Simulation summary

Task: estimate the DFT (r2SCAN) result for h-WO3 (P6/mmm).
Answer: cell volume (Z = 3) 180.8 Å³ and volume per atom 15.07 Å³

Task: estimate the DFT (r2SCAN) result for La13Gd3O24 (P1).
Answer: volume of the conventional unit cell 715.6 Å³, number of formula units Z 1 and volume per atom 17.89 Å³

Q: What does DFT (r2SCAN) give for Co5Al6 (Immm)?
A: The unit cell volume is 268.2 Å³, the number of formula units Z is 2 and the volume per atom is 12.19 Å³.

Task: estimate the PET-OMat-S (machine-learned potential) result for ordered PdCo3Ge0.5Si3.5 (Pm).
Answer: volume of the unit cell (16 atoms) 204.2 Å³

Q: What does DFT (r2SCAN) give for Sc7CrHf16N16 (Fmmm)?
A: The unit cell volume is 2219 Å³ and the number of atoms in the cell is 160.

Q: What does mBEEF give for Mg2Cd2Se2TeS (P1)?
A: The volume of the conventional unit cell is 226.4 Å³ and the number of formula units Z is 1.

Task: estimate the DFT (r2SCAN) result for PdIn2 (Fm-3m).
Answer: volume of the unit cell 261.4 Å³ and number of formula units Z 4

Task: estimate the DFT (PBEsol) result for α′-Ag3In (Pm-3m).
Answer: unit cell volume (4 atoms) 70.86 Å³ and volume per atom 17.71 Å³